First-principles data

Task: estimate the r2SCAN meta-GGA result for PtNiCa2P2 [#26].
Answer: shortest Ni–P bond length 2.16 angstrom, shortest Pt–P bond length 2.27 angstrom and shortest Ca–P bond length 2.94 angstrom

Task: estimate the r2SCAN meta-GGA result for ScP3O9 [#9].
Answer: shortest P–O bond length 1.48 angstrom and shortest Sc–O bond length 2.06 angstrom

Task: estimate the r2SCAN meta-GGA result for Yb2SrO4 [#62].
Answer: shortest Yb–O bond length 2.18 angstrom and shortest Sr–O bond length 2.59 angstrom

Q: What does r2SCAN meta-GGA give for Ta3Al5La2Sr6O24 [#166]?
A: The shortest Al–O bond length is 1.90 angstrom, the shortest Ta–O bond length is 1.97 angstrom, the shortest La–O bond length is 2.60 angstrom and the shortest Sr–O bond length is 2.68 angstrom.

Q: What does r²SCAN+rVV10 give for Ba5As3 [C2/m]?
A: The shortest Ba–As bond length is 3.22 angstrom.

Q: What does r2SCAN meta-GGA give for IrZr2Si2 [#71]?
A: The shortest Ir–Si bond length is 2.39 angstrom and the shortest Zr–Si bond length is 2.82 angstrom.

Q: What does r²SCAN+rVV10 give for Pb3O6S [#63]?
A: The shortest S–O bond length is 1.47 angstrom and the shortest Pb–O bond length is 2.24 angstrom.

Q: What does r2SCAN meta-GGA give for Cs2RbK3F6 [C2/m]?
A: The shortest K–F bond length is 2.66 angstrom, the shortest Rb–F bond length is 2.84 angstrom and the shortest Cs–F bond length is 2.90 angstrom.